Ca3Pt2Sn7 (Cmmm) was studied in r²SCAN, where its DOS at the Fermi level (SOC included) equals 0.42 per eV per atom.
Within r²SCAN, Pd2Cu3Ag2 (C2/m) is found to have a ρλ product along the least favorable axis of 14.6 ×10⁻¹⁶ Ω m².
Within r²SCAN, Y3Sc2In2N7 (R-3m) is found to have a wavenumber of the lowest-lying optical phonon at the Brillouin zone centre (negative if imaginary) of 64.15 cm⁻¹, an average lattice thermal conductivity at 300 K of 8.627 W/(m·K), a phonon thermal conductivity perpendicular to the c-axis at 300 K of 9.554 W/(m·K), a lattice thermal conductivity κL along c at 300 K of 6.772 W/(m·K) and a mean κ_lat of the monoisotopic crystal at T = 300 K of 8.631 W/(m·K).
glassy In0.34Sn0.29Zn0.29Zr0.08O1.54 was studied in r²SCAN (remark: a learned potential made the glass), where its static dielectric constant ε0 equals 17.563.
SrFe2As2 (I4/mmm) was studied in HSE06, where its largest principal hole effective mass equals 4.3 m0, its hole density-of-states effective mass equals 1.3 m0 and its effective density of states for holes at T = 300 K equals 3.6e+19 cm^-3.
Within r²SCAN, V3N (P6322) (remark: without LO-TO splitting) is found to have a top zone-centre optical mode of 682 cm⁻¹.
Within r²SCAN, Ca8Zn4Ge5Si3O28 (P1) is found to have a me* (16° from [110]) of 0.42 m0, a me* (15° from [1−10]) of 0.43 m0 and a me* (11° from [01−1]) of 0.48 m0.
corundum-type V2O3 was studied in r2SCAN+D4, where its elastic constant C33 equals 365 GPa, its elastic constant C44 equals 99.5 GPa and its elastic constant C66 equals 92.9 GPa. Measurements on V2O3 (R-3c) find a C33 of 332 GPa (trigonal, single crystal, 293 K, ultrasonic) and a C44 of 80 GPa (trigonal, single crystal, 293 K, ultrasonic).
Within r²SCAN, Mg2In3Bi (P-1) is found to have a density of electronic states at εF of 0.35 per eV per atom.
Fe2Pt5 (C2/c) was studied in r²SCAN, where its Bader volume averaged over Fe sites equals 9.6 Å3 and its Bader volume averaged over Pt sites equals 16.7 Å3.
chalcopyrite ZnSnP2 (I-42d) was studied in PBE0 (remark: without LO-TO splitting), where its top zone-centre optical mode equals 364 cm⁻¹.
Within r2SCAN+rVV10, NaH2Cl3 (P21/m) is found to have a me* of 0.54 m0.
Within r²SCAN, Pr2Fe2O3Se2 (I4/mmm) is found to have a modulus of rigidity of 46.6 GPa, a Young's modulus of elasticity of 119 GPa, a Poisson's ratio of 0.28, a mass density of 6.48 g/cc, an inverse volume compressibility of 81.6 GPa and an A^U of 0.59.
NiWO4 (P-1) was studied in PBEsol+DMFT (remark: not the ground state), where its calculated band gap equals 3.1 eV. Measurements on NiWO4 (wolframite, P2/c) find a band gap of 2.97 eV.
Within r²SCAN, SrPbHg2F8 (I-4m2) is found to have a cell volume per atom of 15 Å^3/atom.
Within r²SCAN, La2Pd3CuZn4 (P-4m2) is found to have a reflection dip wavelength λ_dip of 410 nm and a reflectance at the local minimum of the reflection spectrum of 44 %.
Y2CoMnO6 (P21/c) (at 600 K) was studied in r2SCAN+U, where its lattice thermal conductivity κL of an individual 100 nm crystallite along the a axis equals 2.7 W/(m·K), its intragranular κ_lat along the b axis (grain size 100 nm) equals 2.8 W/(m·K) and its phonon thermal conductivity in the c direction inside one 100 nm grain equals 2.8 W/(m·K).
Within r²SCAN, Hf2MnSi2 (P4/mbm) is found to have a density of electronic states at εF of 0.42 per eV per atom.
Within r²SCAN, YRu4P3 (P4/mmm) is found to have an unscreened plasma frequency of 4.56 eV, a root-mean-square Fermi velocity of 4.65 ×10⁵ m/s, an interconnect figure of merit ρλ of 12.8 ×10⁻¹⁶ Ω m², a smallest principal plasma frequency of 4.26 eV, a highest plasma frequency ωp in any direction of 4.71 eV and a ρλ along the most favorable axis of 12.3 ×10⁻¹⁶ Ω m².
Within r2SCAN+rVV10, Ba3GeS5 (I4/mcm) is found to have a constant-volume specific heat capacity at 298 K of 0.324 J g⁻¹ K⁻¹.
Within r2SCAN+rVV10, CuGaTe2(110)/InGaAs2(100) [zincblende (110)] (remark: not checked against measurements) is found to have a ΔEv (CuGaTe2 relative to InGaAs2) of 0.39 eV and a ΔEc (CuGaTe2 relative to InGaAs2) of 0.76 eV.
Within r²SCAN, Li3MnV2Se6 (C2/m) is found to have a calculated band gap of 0.0 eV.
Cs4(O2)F3 (C2/c) was studied in r2SCAN+rVV10, where its zz component of the O electric-field-gradient tensor in its principal axis system equals -24.8 ×10²¹ V/m², its asymmetry parameter η of the O EFG tensor equals 0.84, its magnitude of the O quadrupole coupling constant equals 15.3 MHz and its position of the highest-frequency peak in the oxygen NQR spectrum equals 4.16 MHz.
Within r²SCAN, ZrRhPd2 (P4/mmm) is found to have a zz component of the Zr electric-field-gradient tensor in its principal axis system of 0.74 ×10²¹ V/m², an asymmetry parameter η of the Zr EFG tensor of 0.00, a magnitude of the Zr quadrupole coupling constant of 3.16 MHz, a position of the highest-frequency peak in the zirconium NQR spectrum of 0.947 MHz, a zz component of the Rh electric-field-gradient tensor in its principal axis system of -5.85 ×10²¹ V/m² and an asymmetry parameter η of the Rh EFG tensor of 0.00.